First-principles data

crystal; space group; system; method; remark; result
C17H10N5O8Se4; P-1; -; rVV10; -; lowest optical phonon at the zone centre (negative if imaginary) 22.81 cm⁻¹
AgNi3; Pm-3m; -; rVV10; -; lowest optical phonon at the zone centre (negative if imaginary) 130.8 cm⁻¹
CsGe2KPd; P-6m2; -; PET-OMAD-S (machine-learned potential); -; lowest optical phonon at the zone centre (negative if imaginary) 17.87 cm⁻¹
CaHg; Cmcm; in the CaZn lattice; MACE-MPA-0 (machine-learned potential); -; lowest optical phonon at the zone centre (negative if imaginary) 46.75 cm⁻¹
VAu; P4/nmm; -; r2SCAN; doubtful; lowest optical phonon at the zone centre (negative if imaginary) 102.6 cm⁻¹
In2S2Se; Cc; -; PBEsol; -; lowest optical phonon at the zone centre (negative if imaginary) 31.62 cm⁻¹
Pb5Pt6Sn; R32; -; HSE06; -; lowest optical phonon at the zone centre (negative if imaginary) 54.21 cm⁻¹
Nb3Rh; Fm-3m; -; PET-OMat-S (machine-learned potential); -; lowest optical phonon at the zone centre (negative if imaginary) 165.4 cm⁻¹
Ga3AlPN3; Pm; +0.8% uniaxial strain along [100]; SevenNet-0 (machine-learned potential); -; lowest optical phonon at the zone centre (negative if imaginary) 91.87 cm⁻¹
B6Si; Pm-3m; -; HSE06; -; lowest optical phonon at the zone centre (negative if imaginary) -253.7 cm⁻¹
CaHgI2; R-3m; +1.5% (11-20) biaxial strain; r2SCAN; -; "lowest optical phonon at the zone centre (negative if imaginary) 14.53 cm⁻¹; mean electronic relative permittivity 3.498; long-wavelength refractive index (mean over directions) 1.870"
Mg4OTe3; P-43m; -; SevenNet-0 (machine-learned potential); -; lowest optical phonon at the zone centre (negative if imaginary) 61.77 cm⁻¹
W3Zn2CdGa6; Fmmm; -; r2SCAN; -; lowest optical phonon at the zone centre (negative if imaginary) 61.73 cm⁻¹
Hg2S2Se2Ti; Fmm2; -; r2SCAN; -; lowest optical phonon at the zone centre (negative if imaginary) 20.46 cm⁻¹
Cu2Ga3; P-3m1; +1.5% strain applied along the [0001] axis; r2SCAN; -; lowest optical phonon at the zone centre (negative if imaginary) 85.97 cm⁻¹
ordered Ga0.2Al0.8Sb; I-4m2; -; MACE-MPA-0 (machine-learned potential); -; lowest optical phonon at the zone centre (negative if imaginary) 48.42 cm⁻¹
InIrRhTi; I-4m2; -; r2SCAN; -; lowest optical phonon at the zone centre (negative if imaginary) 137.3 cm⁻¹
CdLuNO; Pmma; -; r2SCAN; -; lowest optical phonon at the zone centre (negative if imaginary) 57.99 cm⁻¹
IrMo2Si3; P4/mmm; -; HSE06; -; lowest optical phonon at the zone centre (negative if imaginary) 36.15 cm⁻¹
As3Ga2In2P; R3m; -; LDA; -; lowest optical phonon at the zone centre (negative if imaginary) 38.24 cm⁻¹
W2SnP; P4mm; -; HSEsol; -; lowest optical phonon at the zone centre (negative if imaginary) 120.9 cm⁻¹
stannite CdCu2S4Sn; -; P = 1.5 GPa; PET-MAD-S 1.6 (machine-learned potential); -; lowest optical phonon at the zone centre (negative if imaginary) 59.43 cm⁻¹
IrRbS2; R-3m; -; optB88-vdW; -; lowest optical phonon at the zone centre (negative if imaginary) 83.83 cm⁻¹
AsIn8N2P3Sb2; C2; -; SevenNet-0 (machine-learned potential); -; lowest optical phonon at the zone centre (negative if imaginary) 37.06 cm⁻¹
L10 IrNb; -; -1.6% (110) biaxial strain; PET-OMAD-S (machine-learned potential); -; lowest optical phonon at the zone centre (negative if imaginary) 150.9 cm⁻¹
BiMoSb; I4/mmm; P = 2 GPa; r²SCAN+D3(BJ); -; lowest optical phonon at the zone centre (negative if imaginary) 17.26 cm⁻¹
KNbTe2; P-6m2; -; r2SCAN; -; "lowest optical phonon at the zone centre (negative if imaginary) 91.15 cm⁻¹; mean lattice thermal conductivity at 300 K 4.875 W/(m K); lattice thermal conductivity across the c axis at 300 K 5.441 W/(m K); lattice thermal conductivity along the c axis at 300 K 3.742 W/(m K); mean lattice thermal conductivity at 300 K with a single isotope of each element 4.964 W/(m K)"
AlCo2Pt2; C2/m; -; EAM (force field); -; lowest optical phonon at the zone centre (negative if imaginary) 99.96 cm⁻¹
Mg6O8Ti; Fm-3m; +1.5% strain applied along the [001] axis; LDA; -; lowest optical phonon at the zone centre (negative if imaginary) 188.1 cm⁻¹
AgZr3; I4/mmm; in the MgZr3 lattice; r2SCAN; -; lowest optical phonon at the zone centre (negative if imaginary) 61.06 cm⁻¹
CaHMgP; R-3m; (11-20) biaxial strain, ε_∥ = +2%, ε_⊥ = 0; MACE-MPA-0 (machine-learned potential); -; lowest optical phonon at the zone centre (negative if imaginary) 102.2 cm⁻¹
Au5Ti; Cmmm; P = 15 GPa; r2SCAN; -; lowest optical phonon at the zone centre (negative if imaginary) 68.46 cm⁻¹